DFT results

Task: estimate the r²SCAN result for TaCoAl2 (P4/mmm).
Answer: bulk modulus B_0 170 GPa

Q: What does r²SCAN+rVV10 give for SrHgPb (P63mc)?
A: The bulk modulus B_0 is 42 GPa.

Q: What does r²SCAN give for Ca2CuSnGeAs (P63mc)?
A: The bulk modulus B_0 is 58 GPa.

Task: estimate the r²SCAN+U result for Ba2SrY2Cu2PtO10 (C2/m).
Answer: bulk modulus B_0 116 GPa

Task: estimate the PET-OMat-S (machine-learned potential) result for MgTiAuZn (F-43m).
Answer: bulk modulus B_0 97 GPa

Q: What does r²SCAN give for Ta3VMn2 (P4/mmm)?
A: The bulk modulus B_0 is 212 GPa.

Q: What does PET-OMat-S (machine-learned potential) give for V2Pb (I4/mmm)?
A: The bulk modulus B_0 is 112 GPa.

Task: estimate the r²SCAN+rVV10 result for C5H5Cl2CuNO (P21/c).
Answer: bulk modulus B_0 14 GPa